Simulation summary

| compound | space group | functional | direct absorption edge (α = 1 μm⁻¹) [eV] | calculated excess of the optical onset over the energy gap [eV] | direct absorption edge (α = 10 μm⁻¹) [eV] | direct-transition absorption coefficient α(589 nm) [per μm] | ideal PCE at 0.5 μm absorber thickness (direct transitions only) [%] |
|---|---|---|---|---|---|---|---|
| C$_{7}$H$_{7}$NO$_{6}$Sr | P-1 | r2SCAN+rVV10 shifted to the HSE06 gap | 4.83 | 0.06 | 5.17 | 0.00 | 0.0 |
| KNiPuF$_{6}$ | P312 | r2SCAN+U shifted to the HSE06 gap | 4.61 | 0.79 | 6.83 | 0.00 | 0.0 |
| Ba(SCN)Cl·H$_{2}$O | Pnma | r2SCAN+rVV10 shifted to the HSE06 gap | 6.21 | 0.08 | 6.23 | 0.00 | 0.0 |
| CsEuI$_{2}$Cl | P4/mbm | r2SCAN+rVV10 shifted to the HSE06 gap | 3.38 | 0.19 | 3.88 | 0.00 | 1.7 |
| Sr$_{4}$Mn$_{3}$O$_{10}$ | Cmce | r2SCAN+U shifted to the HSE06 gap | 3.79 | 0.01 | 3.86 | 0.00 | 0.3 |
| ZnSeO4 | Pnma | r2SCAN shifted to the HSE06 gap | 5.29 | 0.79 | 5.95 | 0.00 | 0.0 |
| KZnInF6 | P-31c | r2SCAN shifted to the HSE06 gap | 7.65 | 0.89 | 8.28 | 0.00 | 0.0 |
| CaSbO$_{2}$Cl | Cmcm | r2SCAN shifted to the HSE06 gap | 4.85 | 0.47 | 5.23 | 0.00 | 0.0 |